Q: What does DFT-r2SCAN give for F₇LaSi (space group P2₁/c)?
A: The mean on-site interatomic force constant (IFC) for La is 222 N/m, the mean on-site interatomic force constant (IFC) for Si is 622 N/m and the mean on-site interatomic force constant (IFC) for F is 165 N/m.

Q: What does DFT-r2SCAN give for LaPS (space group Pnma)?
A: The mean on-site interatomic force constant (IFC) for La is 138 N/m, the mean on-site interatomic force constant (IFC) for P is 96 N/m and the mean on-site interatomic force constant (IFC) for S is 103 N/m.

Q: What does DFT-r2SCAN give for As₂Ba₂Cr₃O₂ (space group I4/mmm)?
A: The mean on-site interatomic force constant (IFC) for Ba is 100 N/m, the mean on-site interatomic force constant (IFC) for Cr is 136 N/m, the mean on-site interatomic force constant (IFC) for As is 119 N/m and the mean on-site interatomic force constant (IFC) for O is 121 N/m.

Task: estimate the DFT-r2SCAN result for BeO₄Zn₃ (space group I4̄2m).
Answer: mean on-site interatomic force constant (IFC) for Zn 185 N/m, mean on-site interatomic force constant (IFC) for Be 219 N/m and mean on-site interatomic force constant (IFC) for O 233 N/m

Q: What does DFT-r2SCAN give for O₆PtSrTe (space group P312)?
A: The mean on-site interatomic force constant (IFC) for Sr is 102 N/m, the mean on-site interatomic force constant (IFC) for Pt is 717 N/m, the mean on-site interatomic force constant (IFC) for Te is 695 N/m and the mean on-site interatomic force constant (IFC) for O is 241 N/m.

Task: estimate the DFT-r2SCAN result for F₃PdTl (space group Pm3̄m).
Answer: mean on-site interatomic force constant (IFC) for Tl 22 N/m, mean on-site interatomic force constant (IFC) for Pd 245 N/m and mean on-site interatomic force constant (IFC) for F 74 N/m

Q: What does DFT-r2SCAN give for Li4Al3Si3O12Cl (space group P-43n)?
A: The mean on-site interatomic force constant (IFC) for Li is 50 N/m, the mean on-site interatomic force constant (IFC) for Al is 487 N/m, the mean on-site interatomic force constant (IFC) for Si is 776 N/m, the mean on-site interatomic force constant (IFC) for O is 348 N/m and the mean on-site interatomic force constant (IFC) for Cl is 29 N/m.

Task: estimate the r2SCAN+U result for CoLa₂MnO₆ (space group R3̄).
Answer: mean on-site interatomic force constant (IFC) for La 166 N/m, mean on-site interatomic force constant (IFC) for Co 219 N/m, mean on-site interatomic force constant (IFC) for Mn 456 N/m and mean on-site interatomic force constant (IFC) for O 166 N/m

Task: estimate the DFT-r2SCAN result for Mg₂O₄Pd (space group Cmmm).
Answer: mean on-site interatomic force constant (IFC) for Mg 155 N/m, mean on-site interatomic force constant (IFC) for Pd 684 N/m and mean on-site interatomic force constant (IFC) for O 223 N/m

Task: estimate the r2SCAN+rVV10 result for GeSe₃Si (space group P3̄1m).
Answer: mean on-site interatomic force constant (IFC) for Ge 72 N/m, mean on-site interatomic force constant (IFC) for Si 243 N/m and mean on-site interatomic force constant (IFC) for Se 109 N/m

Q: What does DFT-r2SCAN give for Cd₂CuO₈P₂ (space group P1̄)?
A: The mean on-site interatomic force constant (IFC) for Cu is 237 N/m, the mean on-site interatomic force constant (IFC) for Cd is 136 N/m, the mean on-site interatomic force constant (IFC) for P is 969 N/m and the mean on-site interatomic force constant (IFC) for O is 334 N/m.

Q: What does r2SCAN+rVV10 give for zinc-blende InAs (space group F-43m)?
A: The mean on-site interatomic force constant (IFC) for In is 130 N/m and the mean on-site interatomic force constant (IFC) for As is 152 N/m.

Q: What does DFT-r2SCAN give for Ba2VN3 (space group Cmce)?
A: The mean on-site interatomic force constant (IFC) for Ba is 90 N/m, the mean on-site interatomic force constant (IFC) for V is 596 N/m and the mean on-site interatomic force constant (IFC) for N is 196 N/m.

Q: What does DFT-r2SCAN give for BBaO₄Sb (space group Pnma)?
A: The mean on-site interatomic force constant (IFC) for Ba is 90 N/m, the mean on-site interatomic force constant (IFC) for Sb is 328 N/m, the mean on-site interatomic force constant (IFC) for B is 629 N/m and the mean on-site interatomic force constant (IFC) for O is 273 N/m.

Task: estimate the r2SCAN+rVV10 result for F₁₂Ge₅ (space group P2₁/c).
Answer: mean on-site interatomic force constant (IFC) for Ge 262 N/m and mean on-site interatomic force constant (IFC) for F 125 N/m

Task: estimate the DFT-r2SCAN result for Ag₂F₇Sn (space group C2/c).
Answer: mean on-site interatomic force constant (IFC) for Ag 108 N/m, mean on-site interatomic force constant (IFC) for Sn 449 N/m and mean on-site interatomic force constant (IFC) for F 113 N/m